Computed values

At the DFT-r2SCAN level, the neutral F vacancy (V_F) (site 3 of 3) in Cs3 Cu1 F6 [P-1] (30-atom cell) shows a mean radial displacement of the defect's first coordination shell (positive outward) of -0.224 Å and a displacement d_max of the most displaced host atom of 1.045 Å.